| formula | symmetry | method | result |
|---|---|---|---|
| YScInN3 | Pmmm | PBE | unit cell volume (12 atoms) 158.1 Å³; volume per atom 13.17 Å³ |
| CoNb | Pm-3m | PBEsol | volume of the conventional unit cell 28.13 Å³; number of formula units Z 1 |
| Li2CaMg3 | P6/mmm | r2SCAN | cell volume 152.5 Å³; number of atoms in the cell 6 |
| K2AgRhF6 | Fm-3m | OFR2 | unit-cell volume (Z = 4) 621.8 Å³; volume per atom 15.54 Å³ |
| K2Be2MnS4 | C2/c | r2SCAN | cell volume V 730.8 Å³; number of atoms in the cell 36 |
| Ga3BN3As | P3m1 | BLYP | unit-cell volume (Z = 1) 103.4 Å³ |
| Al2Mo2AgCu3 | P4mm | SG4 | unit cell volume 110.3 Å³; number of atoms in the cell 8 |
| Cs3La3TeS5 | Cm | r2SCAN | volume of the unit cell 831.4 Å³; number of formula units Z 2 |